Computed values

According to r2SCAN+rVV10, a neutral S vacancy in tetradymite (Bi2Te2S) in R-3m (S-rich) has a ΔE_f without atomic relaxation of 2.27 eV and a variation of the total magnetic moment of 0.0 μB.
According to r2SCAN meta-GGA, CsMgH₃ in R3̄m (T = 300 K) has a third- to second-order force ratio F_3/F_2 in percent at classical thermal displacements of 22, a percentage share of four-phonon interactions in the scattering of heat-conducting phonons of 9 and a percentage of lattice thermal conductivity from wave-like tunnelling of 4.
According to r2SCAN meta-GGA, Y₅Al₂Te in I4/mcm has a modulus of elasticity in shear of 26.1 GPa, a Young's modulus (Y) of 67.6 GPa, a transverse contraction ratio of 0.30, a volumetric mass density of 4.77 g/cm³, a bulk modulus (K) of 52.5 GPa and a Ranganathan–Ostoja-Starzewski anisotropy index of 3.4.
According to r2SCAN+rVV10, Y₃SbSe₆ in Cmc2₁ has a calculated lowest direct energy gap with spin–orbit effects of 1.22 eV.
According to r2SCAN with HSE06 band edges, the Nb₃Sb/Si (110) metal-semiconductor junction (remark: this method failed its lab check) has an n-type barrier height of 0.31 eV and a p-type barrier height of 0.81 eV.
At the r2SCAN+U level, elpasolite K₂NaFeF₆ shows a slope of E_g versus pressure of -5.4 meV/GPa, a calculated dE_g/d ln V of 0.28 eV, a calculated dE_g^dir/d ln V of 0.28 eV, a logarithmic volume derivative of the magnetic moment of 0.00 and a bulk modulus (K) of 50.7 GPa.
At the r2SCAN meta-GGA level, Y₃Mg₃ZnGa₂ in P6̄2m shows a reflectance at a wavelength of 450 nm of 58 %, a reflectance at a wavelength of 550 nm of 66 %, a reflectance at a wavelength of 633 nm of 58 % and a reflectance at a wavelength of 650 nm of 58 %.
At the r2SCAN+rVV10 level, Cs₅Nb₂S₄Br₉ in Immm (T = 300 K) shows an upper cut-off frequency enclosing 50% of the integrated spectral thermal conductivity κ(ω) for 100 nm grains of 24 1/cm and an upper cut-off frequency enclosing 90% of the integrated spectral thermal conductivity κ(ω) for 100 nm grains of 59 1/cm.
At the r2SCAN meta-GGA level, a (110) slab of uranyl molybdate (UMoO₆) in P2₁/c shows an E_vac − E_VBM of 8.52 eV.
According to PET-OMAD-S (machine-learned potential), Sc₂TiN in Immm (cell parameters taken from Sc₂ZrN) has a lowest zone-center optical phonon frequency (negative if imaginary) of 167.3 1/cm.
According to r2SCAN+rVV10, AgHg2Br5 in Cm has an electric field gradient (EFG) V_zz at silver nuclei of -4.29 ×10²¹ V/m² and an Ag quadrupolar asymmetry parameter η_Q of 0.90.
At the r2SCAN+rVV10 level, CaSb₃Se₆ in P2₁/m shows a modulus of elasticity in shear of 14.8 GPa, a Young's modulus (Y) of 38.8 GPa, a transverse contraction ratio of 0.31, a volumetric mass density of 5.38 g/cm³, a bulk modulus (K) of 33.2 GPa and a Ranganathan–Ostoja-Starzewski anisotropy index of 1.4.